{"formula": "CoO₆TeZn₂", "sg": "C2/c, #15", "xc": "r2SCAN+U, with PBEsol+U's ε∞", "static k value": 11.0}
{"formula": "TaRuO4", "sg": "Cmmm", "xc": "AM05", "D(E) averaged from about 0.2 eV below to about 0.2 eV above E_F [states/eV per atom]": 0.686, "largest local spin magnetic moment μ_spin [μ_B]": 0.000}
{"formula": "Br₂Ce₂Cl₃", "sg": "C2/m, #12", "xc": "r2SCAN+U shifted to the HSE06 gap", "long-wavelength refractive index": 2.36, "electronic dielectric constant": 5.59, "index of refraction at 589 nm": 1.92, "birefringence Δn at long wavelengths": 0.856, "birefringence Δn at 589 nm": 0.724, "photon energy at which the direct absorption coefficient reaches 1 μm⁻¹ [eV]": 1.15}
{"formula": "As₂Cl₆O₂", "sg": "P2₁/c, #14", "xc": "r2SCAN+rVV10 shifted to the HSE06 gap", "long-wavelength refractive index": 1.83, "electronic dielectric constant": 3.36, "index of refraction at 589 nm": 1.87, "birefringence Δn at long wavelengths": 0.058, "birefringence Δn at 589 nm": 0.068, "V_d": 28}